Formula; Theory; Conventional cell volume (Z = 4) [Å³]; Volume per atom [Å³]
cadmium(II) telluride (CdTe); BLYP+D3(BJ)+SOC; 276.2; 34.52